With r²SCAN+rVV10, we obtain for Bi2AgNa5 [Pmmn] a net moment of 0.0 μB per atom.
Calculations on ThSbSe [P4/nmm] with r²SCAN+rVV10 yield a volume of 27 Å³ per atom.
Calculations on BaCs2KrO2 [R-3m] with rev-vdW-DF2 yield an energy of formation of -1.5 eV per atom.
With EAM (force field), we obtain for bcc niobium (-2% uniaxial strain along [110]) an energy relative to the unstrained cell of 2.462 meV/atom and a uniaxial stress, positive in tension of -2.232 GPa.
Experimentally, CrCl2 (Pnnm) has a density of 2.88 g/cm³ (298 K). Calculations on chromium(II) chloride (CrCl2) [Pnnm] with r²SCAN+U yield a density of 2.90 g/cm³ and an energy above competing phases of -87 meV/atom.
With PBE, we obtain for RhIr2 [I4/mmm] an energy of formation of 0.0 eV per atom.
Calculations on RbN2 [I4/mmm] with PBEsol yield a density of 3.007 g/cm³, a mean distance to the nearest neighbour of 1.722 Å, a lattice constant a of 4.284 Å, a lattice constant c of 6.829 Å and a mean distance from the N site to its first shell of neighbours of 1.167 Å.
With r²SCAN+U, we obtain for FeCa4O5 [Cm] a density of 3.79 g/cm³ and an energy above competing phases of 33 meV/atom.
With r2SCAN, we obtain for RbIr2Ge2 [I4/mmm] a shear modulus of 29 GPa and a Young's modulus of 71 GPa.
Calculations on H in Rh at +0.75 GPa (c_Ir = 2000 ppm, T = 150 °C) with PBE with harmonic solubility and trapping (remark: positive pressure is hydrostatic tension) yield a log10 of the apparent Sieverts' constant in mol/(m³ Pa^½) of -2.84.
With r²SCAN+rVV10, we obtain for Au2LiRbTe2 [Cmme] a volume of 30 Å³ per atom.
Calculations on Nb2Se [P4/nmm] with optB86b-vdW yield a net moment of 0.0 μB per atom.
With PBE+D3, we obtain for zinc-blende gallium antimonide [F-43m] (+2.4% biaxial strain in the (001) plane, other dimensions held) an energy relative to the unstrained cell of 10.56 meV/atom and a mean in-plane stress, positive in tension of 2.397 GPa.
Calculations on Mo5Li4O10 [P-1] with r²SCAN+U yield a largest atomic moment of 1.68 μB and a magnetisation of 0.00 T.
As measured, Li (Im-3m) has a bulk modulus of 11.6 GPa (300 K). Calculations on Li [Im-3m] with PBEsol yield a bulk modulus of 14 GPa.
Calculations on ScCrS3 [C2] with r2SCAN yield an energy of formation of -1.5 eV per atom.